Calculated properties

1. Cs6Rb2Au2O (C2/m, monoclinic): r²SCAN magnitude of the O quadrupole coupling constant 0.131 MHz, highest O NQR frequency 0.038 MHz
2. Hf2SnS4Se2 (Cm, monoclinic): r²SCAN+D3(BJ) volume per atom 23.8 A^3/atom
3. Ba3PbO4 (Cmmm, orthorhombic): r²SCAN directionally averaged hole effective mass (harmonic mean) 0.734 m_e
4. RbNaLi2S2 (P4mm): PBEsol C13 16.58 GPa, C33 30.93 GPa, C44 9.23 GPa, Poisson's ratio νH in the Hill approximation 0.263, longitudinal wave speed cL in a polycrystal 4.269 km s⁻¹, shear sound speed (polycrystalline) 2.423 km s⁻¹
5. GaAl4As2P3 (I-4m2): PET-OMAD-S (machine-learned potential) GH 40.27 GPa, polycrystalline Young's modulus (Hill) 102.6 GPa, C11 137.8 GPa, C12 32.31 GPa, C13 57.49 GPa, C33 110.3 GPa
6. Pb2Ge2STe3 (R3m): LDA lowest optical-branch frequency at the BZ center (negative for an imaginary mode) 38.52 1/cm
7. YSi2TaO8 (I-4m2): PBEsol lowest optical-branch frequency at the BZ center (negative for an imaginary mode) 114.9 1/cm, ⟨ε∞⟩ 4.181, static refractive index n(0) averaged over directions 2.045, optical birefringence (extraordinary minus ordinary) 0.083
8. Be0.5Zn0.5SiN2 (Pna21), random alloy: r²SCAN volume per atom 9.3 A^3/atom
9. NbGa (Cmcm, orthorhombic), under biaxial strain of -1.5% in the (010) plane, other dimensions fixed: PBEsol (remark: doubtful: the average over energy may be far from the value at the Fermi level itself, and can even change the other way) mean density of states in a window of roughly ±0.2 eV centred on EF 0.257 states/eV per atom
10. C16H14Cl3N3O (P-1, triclinic): r²SCAN+rVV10 shifted to the HSE06 gap RI at 589 nm (27° from the c axis) 1.56, refractive index at 589 nm for light polarized at 19° to a 2.05, refractive index at 589 nm in a direction 22° from the b axis 2.60
11. Ba2Ca(BO3)2 (C2/m), Ba vacancy: r²SCAN with HSE06 band edges (remark: further charges may be stable) unpaired-electron count n_unp at a net charge of -1 1, unpaired-electron count n_unp at a net charge of -2 0.00
12. AlSnSe2 (I4/mcm, tetragonal), electrons in the conduction band: r²SCAN with spin–orbit coupling (remark: The undoped crystal's own electrons and holes change the coefficient by 10 μV/K or more up to 10²¹ per cm³ at 300 K, up to 10²¹ at 600 K and up to 10²¹ at 900 K, and the second set's often at heavier doping and lower temperature too. Those values hang on the overlap, and on giving electrons and holes the same relaxation time. r2SCAN can close a real gap. HSE06 gives these bands no gap) Seebeck coefficient at 600 K and a carrier concentration of 1e+18 cm⁻³ -7 μV K⁻¹, Seebeck coefficient at 600 K and a carrier concentration of 1e+19 cm⁻³ -7 μV K⁻¹, Seebeck coefficient at 600 K and a carrier concentration of 1e+20 cm⁻³ -7 μV K⁻¹, Seebeck coefficient at 600 K and a carrier concentration of 1e+21 cm⁻³ -4 μV K⁻¹
13. C11H9Cl2NO6 (P-1): r²SCAN+rVV10 volume per atom 10.1 A^3/atom
14. β-Si3N4, missing N atom complexed with B substituting for Si: r²SCAN metastable charge-state transition level (1+/2+) referenced to the VBM 0.81 eV, metastable charge-state transition level (0/1+) referenced to the VBM 0.20 eV, metastable charge-state transition level (1-/0) referenced to the VBM 4.18 eV
15. Ga3AlN4 (Cm, monoclinic): r²SCAN (remark: signs depend on the cell's orientation) piezoelectric tensor component e11 0.40 C/m2, piezoelectric tensor component e12 -0.40 C/m2, piezoelectric tensor component e13 -0.03 C/m2, piezoelectric tensor component e15 0.57 C/m2, piezoelectric tensor component e24 -0.18 C/m2, piezoelectric tensor component e26 -0.26 C/m2
16. CaAu4Ag2 (I4/mmm, tetragonal): WC E_f -0.34 eV atom⁻¹
17. stannite Cu2ZnGeS4: HSE06 a-axis length 5.307 Å, unit cell dimension c 10.73 Å, mass density 4.322 g cm⁻³, average nearest-neighbour interatomic distance 2.275 Å, minimum first-shell coordination distance d_min of S 2.243 Å, distance from sulfur to the furthest atom in its first coordination sphere 2.367 Å; vs measured: a = 5.342, c = 10.513 Å (stannite, 300 K), density = 4.354 g/cm³ (stannite, 300 K, X-ray)
18. Nd15Bi2O4(AsO4)15 (P1, triclinic): r²SCAN volume per atom 13.4 A^3/atom
19. MoPdPt (Cmmm, orthorhombic): HSE06 volume per atom 14.9 A^3/atom
20. Sr2Y2O5 (P4/mmm, tetragonal): PBEsol optical constant k at λ = 193 nm 1.171
21. ZrS3 (Cmcm, orthorhombic), electrons in the conduction band: HSE06 with spin–orbit coupling Seebeck coefficient at 600 K and a carrier concentration of 1e+18 cm⁻³ -588 μV K⁻¹, Seebeck coefficient at 600 K and a carrier concentration of 1e+19 cm⁻³ -391 μV K⁻¹, Seebeck coefficient at 600 K and a carrier concentration of 1e+20 cm⁻³ -199 μV K⁻¹, Seebeck coefficient at 600 K and a carrier concentration of 1e+21 cm⁻³ -56 μV K⁻¹
22. C12H18O4 (Cc, monoclinic): r²SCAN+rVV10 ratio of bulk modulus to shear modulus 1.99, longitudinal acoustic velocity 3.93 km s⁻¹, transverse acoustic velocity 2.15 km s⁻¹, average sound speed v_avg 2.40 km s⁻¹, θD 355 K, κL,min 1.1 W m-1 K-1
23. NiTeO3 (Pnma, orthorhombic): r²SCAN+U elastic modulus c44 89.7 GPa, elastic modulus c55 59.4 GPa, elastic modulus c66 69.4 GPa
24. ScZrZn4 (F-43m, cubic): r²SCAN small-sphere absorption in water over the 400–700 nm range 23 μm²/μm³, small-sphere absorption in water over the 700–1350 nm range 4.4 μm²/μm³